First-principles data

| Compound | Space group | Case | Method | Remark | Result |
|---|---|---|---|---|---|
| HfTi2Ag2NiAl3 | Amm2 | - | DFT-PBEsol | - | V/N 16.0 Å^3/atom |
| BCuHg2S4 | I-4, #82 | Be atom occupying a B lattice site, under the most favorable growth conditions for the defect | r2SCAN with HSE06 band edges | further charges may be stable | formation energy with the Fermi level at midgap 0.49 eV |
| Co4Fe | I4/m, #87 | dilute In impurity | DFT-r2SCAN | - | indium heat of solution 1.03 eV; ΔH_sol(In) at saturation 1.03 eV; relaxation volume of the In solute 8.5 Å³ |
| Co4Fe5Ni | P4/m, #83 | - | DFT-PBEsol | - | V/N 11.0 Å^3/atom |
| C12H9ClFNO3 | P-1, #2 | - | r2SCAN+rVV10 | - | ratio of bulk modulus to shear modulus 2.29; speed of longitudinal sound waves 3.72 km s⁻¹; speed of sound (transverse waves) 1.96 km s⁻¹; average sound speed v_avg 2.19 km s⁻¹; Debye temperature 307 K; lower limit of lattice thermal conductivity 0.94 W/m-K |
| cobalt metaborate (CoB2O4) | C2/c, #15 | - | DFT-PBEsol | not the ground state; without LO-TO splitting | highest phonon wavenumber at q = 0 (without LO–TO splitting) 1117 cm⁻¹ |
| Ag2MgSe4Sn | I-4, #82 | Se-site vacancy, under the most favorable growth conditions for the defect | r2SCAN+rVV10 with HSE06 band edges | further charges may be stable | formation energy in the +2 charge state with the Fermi level at the valence band maximum 1.37 eV; formation energy in the +1 charge state with the Fermi level at the valence band maximum 1.61 eV; formation energy in the 0 charge state with the Fermi level at the valence band maximum 1.87 eV |
| F12Fr2LiMn3 | R-3, #148 | - | r2SCAN+U | - | effective density of states in the valence band at room temperature 8.2e+19 per cm³; ΔE to next VB (same spin) 0.82 eV; separation of the valence-band edges of the two spin channels 2.43 eV |
| Fe5Si | Cmmm, #65 | - | DFT-r2SCAN | - | intensity reflection coefficient at 450 nm 49 %; intensity reflection coefficient at 550 nm 54 %; intensity reflection coefficient at 633 nm 58 %; intensity reflection coefficient at 650 nm 58 % |
| rubidium hexafluorozirconate (Rb2ZrF6) | P-3m1, #164 | O atom occupying a F lattice site, 1-in-18 replacement | SevenNet-0 (machine-learned potential) | - | energy of substitution 3.86 eV |
| RbY3O5 | Pnma | (001) surface, on: cation | DFT-r2SCAN | with the H2O split | E_ads(H2O) on a metal or metalloid ion -1.83 eV |
| Al4F16O4 | Pm, #6 | - | r2SCAN+rVV10 | - | calculated smallest direct band-gap energy E_g,dir 0.35 eV |